First-principles data

crystal; symmetry; theory; remark; net moment per formula unit [μB]
La3InO6; R3; r2SCAN; -; 0.00
CsMnCl3; R3m; PW91; another spin order may be lower; 1.67
BaFeO6I; P312; HSE12s; not the ground state; 5.00
AuNb2S4; R-3m; r2SCAN+rVV10; -; 0.00
Ti3Co3SiGe2; P-6; SCAN; another spin order may be lower; 1.69
CsCl4; I4_1/amd; r2SCAN+rVV10; -; 0.00
CsMnZrAsS2; Cmcm; r2SCAN+rVV10; -; 0.00
Ga(IO3)3; P63; r2SCAN+rVV10; -; 0.00